DFT (r2SCAN) predicts that calcium phosphide (Ca5P8) (C2/m) has a heat capacity per unit mass at 300 K of 0.651 J g⁻¹ K⁻¹.
r2SCAN+rVV10 predicts that InGaAs2 (I-42d) has a heat capacity per unit mass at 300 K of 0.282 J g⁻¹ K⁻¹.
r2SCAN+rVV10 gives ordered AlSb0.5As0.5 (I-42d) a heat capacity per unit mass at 300 K of 0.358 J g⁻¹ K⁻¹.
DFT (r2SCAN) gives Y4C3 (I-43d) a heat capacity per unit mass at 300 K of 0.385 J g⁻¹ K⁻¹.